First-principles data

According to r²SCAN, CsZnAsSe4 [I-4] has a volume of the unit cell of 458.4 Å³, a number of atoms in the cell of 14 and a volume per atom of 32.74 Å³.
According to PET-OMAD-S (machine-learned potential), Y6WO12 [R-3] has a volume of the unit cell (hexagonal axes, Z = 3) of 756.1 Å³.
At the OFR2 level, Ba2PtCuSb2 [P-6m2] shows a volume of the unit cell (6 atoms) of 172.1 Å³ and a volume per atom of 28.69 Å³.
At the GGA-PBE level, SrNi2As2 [I4/mmm] shows a volume of the unit cell of 183.7 Å³ and a number of atoms in the cell of 10.
According to r²SCAN, TiNbSbO6 [P-1] has a volume of the unit cell of 221.9 Å³ and a number of formula units Z of 2.
At the r²SCAN level, KCoO2 [P4/nmm] shows a volume of the unit cell of 113.4 Å³, a number of formula units Z of 2 and a volume per atom of 14.17 Å³.
At the MACE-MPA-0 (machine-learned potential) level, HfZr2VN4 [C2] shows a volume of the unit cell (32 atoms) of 365.3 Å³.
According to r²SCAN, Al3InP2Sb2 [Cm] has a volume of the unit cell of 413.7 Å³ and a number of atoms in the cell of 16.
According to MS-PBEl, Mg2CdZn2Te5 [I-4m2] has a volume of the unit cell of 648.5 Å³ and a number of atoms in the cell of 20.
At the WC level, Cs3RbAu2P2 [Pm] shows a volume of the unit cell (8 atoms) of 257.1 Å³.
According to r²SCAN+U, V4HO5 [P2/c] has a volume of the unit cell of 201.8 Å³, a number of formula units Z of 2 and a volume per atom of 10.09 Å³.
At the PET-MAD (a learned potential that was trained on r²SCAN), at its own relaxed structure and not DFT's level, AlCl3 [C2/m] shows a volume of the unit cell of 370.6 Å³ and a number of formula units Z of 4.
According to PBE+D3, Sb2Se2Te [R-3m] has a volume of the unit cell (hexagonal axes, Z = 3) of 434.1 Å³.
At the HSE level, Pt10SnGe [P-1] shows a volume of the unit cell (12 atoms) of 186.2 Å³.
According to SevenNet-l3i5 (machine-learned potential), Mo3SiC4 [P-43m] has a volume of the unit cell of 96.94 Å³, a number of atoms in the cell of 8 and a volume per atom of 12.12 Å³.
At the HSE level, Ge2Bi2Se5 [Cm] shows a volume of the unit cell (18 atoms) of 504.3 Å³.